Computed values

Q: What does DFT (r2SCAN) give for Ga7BN8 [Cm]?
A: The isochoric heat capacity (50 K) is 24 J/(mol K), the isochoric heat capacity (100 K) is 91 J/(mol K), the isochoric heat capacity (200 K) is 195 J/(mol K), the isochoric heat capacity (298 K) is 269 J/(mol K), the isochoric heat capacity (600 K) is 355 J/(mol K) and the isochoric heat capacity (1000 K) is 382 J/(mol K).

Q: What does PBEsol+DMFT give for Cu2ZnTiS2Se2 [Ama2, No. 40]?
A: The electronic heat capacity coefficient γ is 16.032 mJ/(mol K²).

Q: What does DFT (r2SCAN) give for Ca3Ir2Sn4 [C2/m]?
A: The energy above hull is 75 meV/atom, the cohesive energy is 4.31 eV/atom, the states at Fermi level is 0.40 per eV per atom, the unenhanced Sommerfeld coefficient is 8.46 mJ/(mol K²), the density is 7.23 g/cm³ and the formation energy with spin-orbit coupling is -0.579 eV/atom.

Q: What does r2SCAN+rVV10 give for CsK2Pt3P2 [R-3m, No. 166]?
A: The energy above hull is 5 meV/atom, the cohesive energy is 4.12 eV/atom, the states at Fermi level is 0.60 per eV per atom, the unenhanced Sommerfeld coefficient is 11.36 mJ/(mol K²), the density is 7.44 g/cm³ and the formation energy with spin-orbit coupling is -0.583 eV/atom.

Task: estimate the r2SCAN+rVV10 result for Ba3TlBr [P21/m, No. 11].
Answer: energy above hull 12 meV/atom, cohesive energy 3.11 eV/atom, states at Fermi level 0.50 per eV per atom, unenhanced Sommerfeld coefficient 5.90 mJ/(mol K²), density 5.32 g/cm³ and formation energy with spin-orbit coupling -1.034 eV/atom

Q: What does DFT (r2SCAN) give for CuZnGaF6 [P-31c, No. 163]?
A: The energy above hull is 118 meV/atom, the cohesive energy is 3.84 eV/atom, the states at Fermi level is 0.05 per eV per atom, the unenhanced Sommerfeld coefficient is 0.99 mJ/(mol K²) and the density is 4.83 g/cm³.

Task: estimate the DFT (PBEsol) result for tantalum monohydride (TaH) [Cccm, No. 66].
Answer: lowest optical phonon at the zone centre (negative if imaginary) 110.3 cm⁻¹, mean linear thermal expansion coefficient at 300 K 4.953 10⁻⁶/K, mean Grüneisen parameter at 300 K 1.490, heat capacity at constant pressure at 300 K 26.38 J/(mol K) and entropy at 298.15 K 38.46 J/(mol K)

Q: What does DFT (r2SCAN) give for SrZnGa [C2/m, No. 12]?
A: The energy above hull is 7 meV/atom, the cohesive energy is 2.45 eV/atom, the states at Fermi level is 0.48 per eV per atom, the unenhanced Sommerfeld coefficient is 3.39 mJ/(mol K²) and the density is 5.24 g/cm³.

Q: What does r2SCAN+U give for Fe3(BO3)2 [Pnnm, No. 58]?
A: The isochoric heat capacity (50 K) is 22 J/(mol K), the isochoric heat capacity (100 K) is 75 J/(mol K), the isochoric heat capacity (200 K) is 145 J/(mol K), the isochoric heat capacity (298 K) is 184 J/(mol K), the isochoric heat capacity (600 K) is 238 J/(mol K) and the isochoric heat capacity (1000 K) is 258 J/(mol K).

Q: What does PBEsol+DMFT give for Co2CuAl [Fm-3m]?
A: The electronic heat capacity coefficient γ is 23.432 mJ/(mol K²).

Q: What does r2SCAN+rVV10 give for Cs3In2I7 [I4/mmm, No. 139]?
A: The energy above hull is 25 meV/atom, the cohesive energy is 2.68 eV/atom, the states at Fermi level is 0.15 per eV per atom, the unenhanced Sommerfeld coefficient is 4.4 mJ/(mol K²), the density is 4.51 g/cm³ and the formation energy with spin-orbit coupling is -1.183 eV/atom.

Task: estimate the DFT (r2SCAN) result for Cu5AuZn6 [Cmmm, No. 65].
Answer: energy above hull 11 meV/atom, cohesive energy 2.76 eV/atom, states at Fermi level 0.24 per eV per atom, unenhanced Sommerfeld coefficient 6.7 mJ/(mol K²), density 9.64 g/cm³ and formation energy with spin-orbit coupling -0.123 eV/atom

Task: estimate the PBEsol+DMFT result for a (10-10)-oriented film of Ti2Sn (about 8 Å thick, with gallium in place of the outermost tin).
Answer: electronic heat capacity coefficient γ 16.641 mJ/(mol K²)

Task: estimate the r2SCAN, harmonic, at constant volume result for Pt8In2As [P4/mmm, No. 123].
Answer: harmonic heat capacity at 298 K by r2SCAN 266 J/(mol K)

Q: What does first-order quasi-harmonic phonons in HSE06 (with r2SCAN's k-mesh correction) give for Zr4InC2 [Cmcm]?
A: The mean linear thermal expansion at 300 K by HSE06 is 6.7 10⁻⁶/K, the mean linear thermal expansion from 300 to 1000 K by HSE06 is 7.48 10⁻⁶/K, the mean Grüneisen parameter at 300 K by HSE06 is 1.48, the thermal pressure coefficient at 300 K by HSE06 is 3.08 MPa/K, the Reuss bulk modulus at 300 K by HSE06 is 150.1 GPa and the heat capacity at constant pressure at 300 K by HSE06 is 152.6 J/(mol K).

Task: estimate the PBEsol+DMFT result for WRu5 [P-62m].
Answer: electronic heat capacity coefficient γ 11.946 mJ/(mol K²)